Calculated properties

Calculations on Ta₂ZnC in R3m with PBEsol yield a lowest zone-center optical phonon frequency (negative if imaginary) of 110.0 cm^-1.
Calculations on AgTl₂TaO₄ in Cm with r²SCAN yield a lowest zone-center optical phonon frequency (negative if imaginary) of 20.12 cm^-1.
Calculations on PbCd₄SeTe₄ in I4/mmm (using the PbSn₄SeTe₄ cell parameters) with r²SCAN yield a lowest zone-center optical phonon frequency (negative if imaginary) of -44.47 cm^-1.
Calculations on Al4AsO3 in I4/mmm with HISS yield a lowest zone-center optical phonon frequency (negative if imaginary) of -379.7 cm^-1.
With PET-OMat-S (machine-learned potential), we obtain for Pb3ZnS2Se2 in R3m a lowest zone-center optical phonon frequency (negative if imaginary) of -35.15 cm^-1.
With r2SCAN+D3(BJ), we obtain for ZrTeS₄ in P2/m (shear strain of +5.4% between the [100] and [010] directions) a lowest zone-center optical phonon frequency (negative if imaginary) of 23.33 cm^-1.
With r²SCAN, we obtain for Na₂AcYS₄ in P2/m (under 1.5 GPa pressure) a lowest zone-center optical phonon frequency (negative if imaginary) of 61.38 cm^-1.
Calculations on Mg2Cd3Se3Te2 in R3m (-3.6% uniaxial strain along [0001], other dimensions held) with SevenNet-0 (machine-learned potential) yield a lowest zone-center optical phonon frequency (negative if imaginary) of 21.21 cm^-1.